According to DFT-r2SCAN, Ca4Au9Al13 [P-6m2] has a unit-cell volume of 495.8 Å³, a number of formula units Z of 1 and a volume per atom of 19.07 Å³.